First-principles data

PBEsol run on AlIn2Sc (No. 123) finished: conventional cell volume = 81.00 Å³, number of atoms in the cell = 4, volume per atom = 20.25 Å³
LDA run on PbCdNa2O4 (No. 121) finished: conventional cell volume (16 atoms) = 257.1 Å³
r²SCAN run on AmRa2LiO6 (No. 225) finished: conventional cell volume = 613.6 Å³, number of formula units Z = 4
SCAN run on rutile hafnium oxide finished: conventional cell volume = 73.65 Å³, number of formula units Z = 2, volume per atom = 12.28 Å³
r²SCAN run on Al3Ag (No. 164) finished: conventional cell volume (Z = 1) = 65.04 Å³
MACE-MPA-0 (machine-learned potential) run on HfN (P63/mmc) finished: conventional cell volume (Z = 2) = 46.67 Å³
AM05 run on GaGe (P63/mmc) finished: conventional cell volume = 76.52 Å³, number of formula units Z = 2
vdW-DF2 run on zero-dimensional perovskite tetracesium lead hexabromide (No. 167) finished: conventional cell volume (hexagonal axes, 66 atoms) = 3024 Å³, volume per atom = 45.82 Å³
r²SCAN run on Ag4SbSe (P4/mmm) finished: conventional cell volume (6 atoms) = 133.9 Å³, volume per atom = 22.31 Å³
PET-OMAD-S (machine-learned potential) run on NbSi2C2Sn (No. 156) finished: conventional cell volume = 87.98 Å³, number of formula units Z = 1
r²SCAN run on LaRh2B2O (I4/mmm) finished: conventional cell volume = 152.1 Å³, number of formula units Z = 2
r2SCAN+rVV10 run on KCsSb (No. 166) finished: conventional cell volume (hexagonal axes) = 797.2 Å³, number of formula units Z = 6, volume per atom = 44.29 Å³